Task: estimate the r2SCAN result for the (001) surface of SrIrO4 (space group C2/c) (5.1 Å film).
Answer: computed band gap 0.00 eV

Q: What does r2SCAN with HSE06 band edges give for a vacant O site (Va$_{O}$) in SrCu$_{2}$O$_{4}$ (space group #88) (in equilibrium with the phases into which the crystal would decompose) (remark: further charges may be stable)?
A: The ΔH$_{f}$ (E$_{F}$ = E$_{VBM}$ + E$_{g}$/2) is 0.48 eV.

Task: estimate the r2SCAN result for PrCoSi (space group #129).
Answer: shear modulus of elasticity 39.2 GPa, Young's modulus E 96.8 GPa, Poisson ratio (ν) 0.24, crystal density 6.47 g/cm³, incompressibility K 53.2 GPa and universal elastic anisotropy index 2.8

Task: estimate the r2SCAN result for Sr$_{7}$Sn$_{3}$O$_{2}$ (space group #65).
Answer: unscreened Drude plasma frequency ħω_p 1.53 eV, smallest principal value of unscreened ħω_p 1.29 eV, energy of the lowest plasmon mode 8.09 eV, opaque-surface solar absorptance α$_{sol}$ 63 %, luminous transmittance of a 10 nm thick film 43 % and hyperbolic window width 0.02 eV

Task: estimate the r2SCAN result for Ba2AuZn3In4 (space group P-4m2).
Answer: atomic volume 25.8 A^3/atom

Q: What does r2SCAN give for NiSi2 (space group Fm-3m) (+1.5% biaxial strain in the (110) plane)?
A: The minimum optical phonon frequency ω$_{min}$ at the Γ point (imaginary modes negative) is 293.7 cm^-1.

Q: What does r2SCAN give for Cs$_{2}$HgPdF$_{6}$ (space group #139)?
A: The electron DOS effective mass is 2.6 m_e, the N$_{C}$ (300 K) is 1.1e+20 per cm³, the CB1–CB2 separation is 1.96 eV, the hole mass is 3.8 m_e, the m$_{h}$* (DOS) is 4.7 m_e and the N$_{v}$ at 300 K is 2.6e+20 per cm³.

Task: estimate the HISS+SOC result for Na$_{2}$HfTeO$_{6}$ (space group #148).
Answer: minimum optical phonon frequency ω$_{min}$ at the Γ point (imaginary modes negative) 81.56 cm^-1